Computed values

Formula & Symmetry & Theory & Result \\
\hline
Mg$_2$ZnGa & Fm-3m, no. 225 & PBEsol & cell volume 286.4 Å³; number of formula units Z 4; volume per atom 17.90 Å³ \\
pyrite-type CdS2 & Pa-3 & LDA & cell volume (Z = 4) 239.5 Å³ \\
Nb$_6$Mo$_5$Cu & Immm, no. 71 & PBEsol & cell volume 386.0 Å³; number of atoms in the cell 24 \\
CoNi$_2$Pt$_4$Cu & P4mm, no. 99 & r²SCAN & cell volume (Z = 1) 106.2 Å³ \\
Ti2CrCoPt2Al2 & Pmmm & PET-OMat-S (machine-learned potential) & cell volume (Z = 1) 113.1 Å³ \\
VMo6S8 & P1 & r²SCAN & cell volume 270.2 Å³; number of atoms in the cell 15 \\
hexagonal Y$_2$O$_3$ & P-3m1, no. 164 & PBE & cell volume (5 atoms) 68.78 Å³ \\
InAl3BiAs3 & Pm & PET-MAD-S 1.6 (machine-learned potential) & cell volume 211.4 Å³; number of atoms in the cell 8; volume per atom 26.42 Å³ \\